First-principles data

FeLaCaSbO$_{6}$ (space group P1) was studied in r2SCAN+U, where its convex hull distance ΔE$_{hull}$ equals 21 meV atom⁻¹, its mass density equals 5.94 g/cc and its heat of formation with spin-orbit effects included equals -2.617 eV/atom. Within GAM, AlGa$_{3}$InSb$_{5}$ (space group R3m) is found to have a volume of 33 A^3/atom. Within r2SCAN+U, MoLaSr$_{2}$O$_{6}$ (space group C2/m) is found to have an elastic modulus c$_{11}$ of 210 GPa, an elastic modulus c$_{12}$ of 67.8 GPa, an elastic modulus c$_{13}$ of 103 GPa, an elastic modulus c$_{22}$ of 197 GPa, an elastic modulus c$_{23}$ of 106 GPa and an elastic modulus c$_{33}$ of 209 GPa. Ta2MoTe6 (space group C2/m) was studied in r2SCAN+rVV10, where its energy of exfoliation equals 22.5 meV/Å², its E$_{exfol}$/atom equals 86 meV atom⁻¹, its exfoliation energy relative to a lower-energy bulk stacking equals 23.1 meV/Å², its monolayer DOS at E$_{F}$ equals 0.29 per eV per atom and its single-layer band overlap equals 0.23 eV. a film of NiB(010) on 4H SiC(10-10) was studied in r2SCAN+rVV10 with HSE06 band edges (remark: this method failed a lab check: a barrier's change between two metals on one substrate), where its n-type barrier height equals 1.65 eV and its p-type barrier height equals 1.50 eV. Within SCAN, rock salt sodium fluoride (space group Fm-3m) is found to have an elastic stiffness constant C$_{33}$ of 132 GPa. Within PET-OMat-S (machine-learned potential), Al$_{2}$SrC$_{2}$ (space group P-3m1) (+0.8% (0001) biaxial strain) is found to have a volume of 15 A^3/atom. Ge2As2Se5 (space group P-3m1) was studied in HSE06 with spin-orbit coupling where it matters, where its electron effective mass m* equals 0.25 m_0. scheelite-type sodium rhenate(VII) was studied in DFT-r2SCAN, where its volume equals 14 A^3/atom. Within DFT-r2SCAN, GaCoFeGe (space group F-43m) is found to have a d$_{NN}$(Co–Ga) of 2.49 Å, a d$_{NN}$(Fe–Ga) of 2.49 Å and a d$_{NN}$(Fe–Ge) of 2.49 Å. Within DFT-r2SCAN, a VNi$_{3}$/ZnO(000-1) stack is found to have a specific interface energy γ$_{i}$ of 0.01 J m⁻². Within DD-RSH-CAM, C$_{14}$H$_{12}$N$_{2}$O$_{4}$ (space group P-1) is found to have a theoretical direct band gap of 5.866 eV. Within DFT-r2SCAN, CrAcO$_{4}$F (space group C2/m) is found to have an electron DOS mass m$_{de}$ of 2.5 m_0, an electron effective density of states (Nc) at 300 K of 1e+20 cm⁻³, an energy distance from the lowest conduction band to the next of 0.09 eV, a hole effective mass m$_{p}$* of 7.5 m_0, a valence-band density-of-states effective mass of 7.8 m_0 and a N$_{v}$ at 300 K of 5.5e+20 cm⁻³. Within r2SCAN+rVV10, La4Te7 (space group P-42m) (remark: metallic, and in good metals electrons carry most of the heat) is found to have a bulk/shear modulus ratio of 1.90, a compressional wave velocity of 3.77 km s⁻¹, a speed of sound (transverse waves) of 2.10 km s⁻¹, a Debye velocity of 2.33 km s⁻¹, a Debye temperature T$_{D}$ of 215 K and a minimum lattice thermal conductivity of 0.43 W m-1 K-1. The (100) face of PdPt$_{2}$Ti$_{2}$ (space group P4/mbm) (14.6 Å slab) was studied in HISS+SOC, where its DOS within ~0.2 eV of E$_{F}$ equals 0.343 states/eV per atom. Sr$_{3}$Cs$_{2}$Si$_{4}$Te$_{4}$O$_{24}$ (space group R-3) was studied in r2SCAN+rVV10, where its volume equals 14 A^3/atom. Within DFT-PBEsol, CrHf$_{2}$N$_{3}$ (space group Immm) (-1.5% (001) biaxial strain) (remark: without LO-TO splitting) is found to have a highest phonon wavenumber at q = 0 (without LO–TO splitting) of 656 1/cm. Within r2SCAN+U, Ti$_{2}$MnBa$_{3}$O$_{9}$ (space group P6$_{3}$mc) is found to have a ΔE$_{f}$ of -3.1 eV/atom. Al$_{11}$Fe$_{4}$ (space group P-1) was studied in DFT-r2SCAN (remark: metallic, and in good metals electrons carry most of the heat), where its bulk/shear modulus ratio equals 1.75, its compressional wave velocity equals 7.48 km s⁻¹, its speed of sound (transverse waves) equals 4.26 km s⁻¹, its Debye velocity equals 4.73 km s⁻¹, its Debye temperature T$_{D}$ equals 591 K and its minimum lattice thermal conductivity equals 1.6 W m-1 K-1. Within r2SCAN+rVV10, PdHgSe$_{2}$ (space group C2/m) is found to have an average QTAIM atomic volume of Hg of 24.9 Å3, an average QTAIM atomic volume of Pd of 19.1 Å3 and an average QTAIM atomic volume of Se of 24.4 Å3. Within HSE06+SOC, hole transport in Rh$_{4}$GaLiO$_{8}$ (space group F-43m) is found to have a S at carrier concentration 1e+18 cm⁻³ and T = 600 K of 835 uV/K, a S at carrier concentration 1e+19 cm⁻³ and T = 600 K of 637 uV/K, a S at carrier concentration 1e+20 cm⁻³ and T = 600 K of 439 uV/K and a S at carrier concentration 1e+21 cm⁻³ and T = 600 K of 245 uV/K. Within r2SCAN+rVV10, amorphous 86SiO$_{2}$-14TiO$_{2}$ (mol%) (remark: a learned potential made the glass; the cells have voids) is found to have an average Born effective charge of O of -1.71 e, an average Born effective charge of Si of 3.35 e and an average Born effective charge of Ti of 3.69 e. Within DFT-HSE06, a Mg dopant on a Hf site complexed with a Mg dopant on a Hf site (MgHf–MgHf) in ordered Hf$_{0.5}$Zr$_{0.5}$O$_{2}$ (space group Pc) (alloy in an ordered configuration) (remark: Mg_Hf–Mg_Hf(-4) can rearrange into a lower defect; Mg_Hf–Mg_Hf(-4) may not be converged; shallow levels aren't counted) is found to have a lowest charge at which the defect is stable of -4 e. Within r2SCAN+rVV10, Si$_{2}$N$_{2}$O(100)/hexagonal CuAlO$_{2}$(11-20) is found to have a d$_{min}$ (film–substrate) of 1.63 Å. Within r2SCAN with HSE06 band edges, a H interstitial (H$_\text{i}$) in HfRbF$_{5}$ (space group Cmce) is found to have a (+/-) CTL above the VBM of 6.27 eV and a (+/-) CTL below the CBM of 2.84 eV. ZnRuNiNb (space group I-4m2) was studied in DFT-r2SCAN, where its free-carrier plasma energy without interband screening equals 4.37 eV, its lowest bare plasma energy over all polarisations equals 2.25 eV, its lowest plasmon energy ħω_pl equals 15.02 eV, its percentage of solar radiation absorbed by an opaque slab equals 41 %, its luminous transmittance of a 10 nm thick film equals 13 % and its width of the energy range where the principal components of Re ε differ in sign equals 0.00 eV. Ti$_{5}$CaO$_{11}$ (space group Pnma) was studied in DFT-r2SCAN, where its elastic modulus c$_{44}$ equals 70.7 GPa, its elastic modulus c$_{55}$ equals 66.1 GPa and its elastic modulus c$_{66}$ equals 70.0 GPa. cadmium silicon diphosphide chalcopyrite (uniaxial strain ε = +1% along [100]) was studied in DFT-HSE06, where its volume equals 21 A^3/atom. AlPSe$_{2}$S$_{2}$ (space group P1) was studied in r2SCAN+rVV10, where its convex hull distance ΔE$_{hull}$ equals 13 meV atom⁻¹, its cohesive energy per atom equals 3.71 eV/atom and its mass density equals 3.23 g/cc. Ni$_{5}$Ca (space group P6/mmm) was studied in DFT-r2SCAN, where its elastic modulus c$_{11}$ equals 213 GPa, its elastic modulus c$_{12}$ equals 87.6 GPa, its elastic modulus c$_{13}$ equals 93.2 GPa, its elastic modulus c$_{33}$ equals 294 GPa and its elastic modulus c$_{44}$ equals 74.7 GPa. RhSr$_{2}$SbO$_{6}$ (space group P2$_{1}$/c) was studied in DFT-r2SCAN, where its ΔE$_{f}$ equals -2.1 eV/atom. Within DFT-r2SCAN, Ca3Mg5Si8O24 (space group P1) is found to have a G-modulus of 69.0 GPa, a Young's modulus of 171 GPa, a Poisson's coefficient ν of 0.24, a mass density of 3.24 g/cc, a bulk modulus of 102 GPa and a universal anisotropic index of 0.66.